Task: estimate the r2SCAN result for Mg6AgIn5 in Cmmm.
Answer: absorption of a small sphere in water (400 to 700 nm) 6.3 μm²/μm³ and absorption of a small sphere in water (700 to 1350 nm) 2.7 μm²/μm³